Calculated properties

| formula | space group | case | method | N(E) within ~0.4 eV of EF [states/eV per atom] |
|---|---|---|---|---|
| Ta7NbC8 | R-3m | Cl substituting for C (site 1 of 4), 12.5% Cl | r²SCAN-L | 0.308 |